| Compound | Symmetry | System | Functional | Result |
|---|---|---|---|---|
| tetragonal MnNiZn<sub>6</sub> | I4/mmm | at 12 GPa | LDA | N(E) within ~0.4 eV of E<sub>F</sub> 0.392 states/eV per atom; largest local spin magnetic moment μ<sub>spin</sub> 1.994 μB |
| orthorhombic tin antimonide (SnSb) | Pmna | 2 + 2 superlattice | r²SCAN | N(E) within ~0.4 eV of E<sub>F</sub> 0.452 states/eV per atom |
| AlB2-type molybdenum diboride | - | selenium atom occupying a boron lattice site, 12.5% Se | LDA | N(E) within ~0.4 eV of E<sub>F</sub> 0.339 states/eV per atom |
| orthorhombic HfV<sub>2</sub>P | Cmcm | - | r²SCAN | N(E) within ~0.4 eV of E<sub>F</sub> 0.511 states/eV per atom |
| tetragonal Y<sub>2</sub>CoPtC | P4/mmm | - | r²SCAN | N(E) within ~0.4 eV of E<sub>F</sub> 0.451 states/eV per atom |
| orthorhombic MnFePtNi | Pmmm | at 1.5 GPa | BLYP | N(E) within ~0.4 eV of E<sub>F</sub> 0.866 states/eV per atom; largest local spin magnetic moment μ<sub>spin</sub> 3.190 μB |
| tetragonal U<sub>2</sub>Ni<sub>2</sub>Sn | P4/mbm | - | HISS | N(E) within ~0.4 eV of E<sub>F</sub> 0.628 states/eV per atom; spin polarization near the Fermi level 9.95 %; largest local spin magnetic moment μ<sub>spin</sub> 1.837 μB |
| intermetallic NbMnRh6 | No. 123 | neutral point defect V_Rh (site 2 of 2), 32-atom cell | GGA-PBEsol | N(E) within ~0.4 eV of E<sub>F</sub> 0.985 states/eV per atom; spin polarization near the Fermi level 18.42 %; net spin magnetization integrated over the cell 12.15 μB; largest local spin magnetic moment μ<sub>spin</sub> 3.316 μB |